Computed values

monoclinic Mg2GeSiN4 (Pc, #7) by derived from DFT (r²SCAN) -> energy gap Eg of the r²SCAN calculation used as input to G₀W₀ 4.08 eV